Computed values

* FrLaO2 in #194: PBEsol, harmonic ratio of the lowest phonon gap's upper edge to its lower (1 if there is no gap) by PBEsol 1.04, zero-point energy by PBEsol 34.1 meV per atom, vibrational entropy at 298 K by PBEsol 140.4 J/(mol K)
* PdH in Fm-3m: a learned potential, harmonic, at constant volume, on a structure that the potential relaxed and DFT didn't harmonic heat capacity at 298 K by a learned potential 43.6 J/(mol K)
* GdMnOsH6 in #216, element: H: a learned potential, harmonic, at constant volume, on a structure that the potential relaxed and DFT didn't harmonic heat capacity at 298 K by a learned potential 110.7 J/(mol K)
* Ho2Ni2BeB6 in #65, element: Be: a learned potential, harmonic, on a structure that the potential relaxed and DFT didn't ratio of the lowest phonon gap's upper edge to its lower (1 if there is no gap) by a learned potential 1.13, zero-point energy by a learned potential 78.5 meV per atom, vibrational entropy at 298 K by a learned potential 179 J/(mol K), mean frequency of Be's vibrations by a learned potential 416 cm⁻¹, root-mean-square displacement of Be along one axis at 298 K by a learned potential 0.085 Å